Simulation summary

## Pb8Ge7VF48 (P-1)
PBE0 results
computed band-gap energy: 4.37 eV

## NaNpF4 (I4_1/amd)
HSE06 hybrid DFT results
computed band-gap energy: 3.47 eV

## Ba2RhN (P4/mmm)
HSE06 hybrid DFT results
computed band-gap energy: 0.00 eV

## ordered SrSe0.25Te0.75 (Cmmm), -2.4% [100] uniaxial strain
BLYP+D3 results
computed band-gap energy: 2.10 eV

## K2Zn2O3 (P2_1/c)
HSE06 hybrid DFT results
computed band-gap energy: 3.15 eV

## CaLu2AlO (P4/mmm)
DFT-LDA results
computed band-gap energy: 0.00 eV

## CuGaSTe (P-3m1)
DFT-LDA results
computed band-gap energy: 0.00 eV

## NiSi2Se5F (C2/m)
r2SCAN+rVV10 results
computed band-gap energy: 0.00 eV